PBEsol+DMFT gives Ni4BC (I422) a Sommerfeld constant of 8.532 mJ/(mol K²). PBEsol+DMFT predicts that In2Co (P4/mmm) has a Sommerfeld constant of 6.651 mJ/(mol K²). PBEsol+DMFT predicts that Co2C (Pbcn) has a Sommerfeld constant of 11.445 mJ/(mol K²). PBEsol+DMFT predicts that MoW2SiC4 (P3m1) (P3m1 order with 10% unlike pairs) has a Sommerfeld constant of 10.936 mJ/(mol K²).